DFT results

Formula, Space group, Case, Method, Depth of empty surface states below the conduction band minimum [eV], Direction-averaged surface stress (tensile positive) [N/m]
Ge(SeO3)2 (001), No. 14, "outermost layer O, subsurface Se", r²SCAN, 0.29, 1.4
KCuAlF6 (101), No. 62, "outermost layer F, subsurface Cu and K", r²SCAN, 0.38, 0.1
PbZrO4, I41/a, "(001) surface, ending in 2 O over PbZr", r²SCAN, 0.19, 2.7